At the MACE-MPA-0 (machine-learned potential) level, tetragonal TaNb2Si2 [P4/mbm, tetragonal] (+0.8% biaxial strain parallel to (110)) shows an E(ε) − E(0) of 2.463 meV/atom and an average in-plane stress (σxx + σyy)/2 (tensile > 0) of 3.101 GPa.
According to HSE06+D3, a sheet of Mg2Al2S3Te2 [P-3m1] (1 layer) has a cleavage energy of 0.19 J m⁻².
At the r2SCAN level, monoclinic CoInSn4 [C2/c, monoclinic] shows an electric field gradient (EFG) Vzz at cobalt nuclei of 0.40 ×10²¹ V/m², an EFG asymmetry parameter η at the Co site of 0.78, an absolute value of the nuclear quadrupole coupling constant of cobalt of 4.02 MHz, a highest nuclear quadrupole resonance frequency of cobalt of 0.805 MHz, an electric field gradient (EFG) Vzz at indium nuclei of 1.88 ×10²¹ V/m² and an EFG asymmetry parameter η at the In site of 0.14.
At the HSE06 level, hexagonal Zr6CoIn2 [P-62m, hexagonal] shows a C33 of 181.4 GPa, a C44 of 56.62 GPa, a νH of 0.287, a longitudinal wave speed cL in a polycrystal of 4.974 km/s, a S-wave velocity of the polycrystalline material of 2.716 km/s and a ΘD (elastic) of 324.6 K.
At the r2SCAN level, cubic SrNiZn3 [Pm-3m, cubic] shows an intraband plasma frequency of 3.94 eV, a vF,rms of 5.91 ×10⁵ m/s and a ρ·λ of 20.0 ×10⁻¹⁶ Ω m².
According to MACE-MPA-0 (machine-learned potential), monoclinic CuAgO3 [C2, monoclinic] has a formation energy from the elements of -0.32 eV atom⁻¹.
According to r2SCAN, trigonal Rb3AgMo2O8 [P-3m1, trigonal] has a nearest-neighbour bond length d(Mo–O) of 1.75 Å, a nearest-neighbour bond length d(Ag–O) of 2.47 Å and a nearest-neighbour bond length d(Rb–O) of 2.72 Å.
At the r2SCAN level, orthorhombic YNiGa2 [Cmcm, orthorhombic] shows an EPC constant λ of 0.29, a proportion of the total e-ph coupling strength λ carried by the three lowest-lying branches of 28 %, a superconducting critical temperature Tc of 0.00 K, a Tc (anisotropic) of 0.00 K, a γ (with electron-phonon mass enhancement) of 4.1 mJ/(K² mol of formula units) and a spin-summed density of states at the Fermi energy of 0.34 per eV per atom.